Ba7NiIn2 intermetallic (Imm2); DFT-r2SCAN; unit cell volume: 1979 Å³; number of atoms in the cell: 40; volume per atom: 49.47 Å³
barium magnesium arsenide (BaMgAs2) (I4/mmm); r2SCAN+rVV10; unit cell volume: 425.8 Å³; number of atoms in the cell: 16
RbAu (rubidium auride) (Fm-3m); DFT (LDA); unit cell volume: 294.6 Å³; number of formula units Z: 4
Li2NiCoO4 (P2/m); r2SCAN+U; unit cell volume: 65.28 Å³; number of formula units Z: 1
ordered CaAuAs0.5Sb0.5 (P3m1); SevenNet-0 (machine-learned potential); unit cell volume (6 atoms): 146.6 Å³
titanium niobium hafnium silicide (Ti2NbHfSi4) (Pmmm); MACE-MPA-0 (machine-learned potential); unit cell volume (8 atoms): 125.4 Å³
calcium copper gold nitride (Ca2CuAuN) (P4/mmm); DFT-r2SCAN; unit cell volume (Z = 1): 91.72 Å³
ordered MgS0.25Se0.5Te0.25 (I-42m); DFT-r2SCAN; unit cell volume (16 atoms): 430.1 Å³; volume per atom: 26.88 Å³
AgPS (Pnma); DFT-PBEsol; unit cell volume (Z = 4): 240.8 Å³
LiRbTe (F-43m); DFT-r2SCAN; unit cell volume (Z = 4): 481.6 Å³
BrHIn (Immm); PET-MAD-S 1.6 (machine-learned potential); unit cell volume: 341.3 Å³; number of atoms in the cell: 12
lithium manganese rhodium oxide (Li2MnRh2O5) (P3m1); r2SCAN+U; unit cell volume: 100.6 Å³; number of atoms in the cell: 10
Nb5Cr (Cmmm); r2SCAN+rVV10; unit cell volume: 201.9 Å³; number of formula units Z: 2; volume per atom: 16.82 Å³
silver copper aluminum selenide (AgCuAl2Se4) (I-42m); DFT-PBEsol (remark: doubtful: it relaxed to a cell whose proportions differ from the given one's by over 8%); unit cell volume: 361.7 Å³; number of formula units Z: 2
LiI (P63mc); DFT-PBE; unit cell volume (Z = 2): 134.0 Å³
SbSc2Te (R3m); DFT-PBEsol; unit cell volume (hexagonal axes): 296.7 Å³; number of formula units Z: 3
Ge3LiSbTe5 (R3m); r2SCAN+rVV10; unit cell volume (hexagonal axes, Z = 3): 820.5 Å³; volume per atom: 27.35 Å³
La2Co2Zn (C2/c); DFT-r2SCAN; unit cell volume: 406.0 Å³; number of formula units Z: 4
Pd4S5Se3 (P3m1); HSE06+D3(BJ); unit cell volume: 203.9 Å³; number of formula units Z: 1; volume per atom: 16.99 Å³
Mg4HfAg5 (P4/mmm); PET-OMat-S (machine-learned potential); unit cell volume: 187.5 Å³; number of atoms in the cell: 10; volume per atom: 18.75 Å³
Ag5RhCo6Al4 (Fmm2); DFT-PBEsol; unit cell volume: 856.0 Å³; number of atoms in the cell: 64
FeV3O9 (P6/mcc); r2SCAN+U; unit cell volume (52 atoms): 882.4 Å³
Ta2Mn intermetallic (I4/mmm); rMS-RPBEl; unit cell volume: 92.51 Å³; number of formula units Z: 2; volume per atom: 15.42 Å³
TiPdSi (P-6m2); DFT (LDA); unit cell volume (Z = 1): 42.31 Å³
ordered Sn0.5Ge0.5O2 (Cm); DFT-PBEsol; unit cell volume: 299.4 Å³; number of atoms in the cell: 24
IrAlCoCu (P3m1); DFT (LDA); unit cell volume (4 atoms): 48.98 Å³; volume per atom: 12.24 Å³
InCdAs2 (P2/m); r2SCAN+SOC; unit cell volume (4 atoms): 96.67 Å³
lithium niobium sulfide (Li3NbS4) (P-43m); r2SCAN+D3; unit cell volume: 211.7 Å³; number of formula units Z: 1
rubidium calcium tantalum oxide (RbCa2TaO5) (Immm); CAM-B3LYP; unit cell volume: 264.3 Å³; number of atoms in the cell: 18; volume per atom: 14.69 Å³
AlNi2 intermetallic (I4/mmm); DFT-HSE06; unit cell volume: 67.63 Å³; number of atoms in the cell: 6; volume per atom: 11.27 Å³
B2LuS6Sc (R-3); PET-OMat-S+D3(BJ) (machine-learned potential); unit cell volume (hexagonal axes, Z = 3): 587.0 Å³; volume per atom: 19.57 Å³
AlGa3N2P2 (Cmm2); DFT-HSE06; unit cell volume: 244.8 Å³; number of formula units Z: 2; volume per atom: 15.30 Å³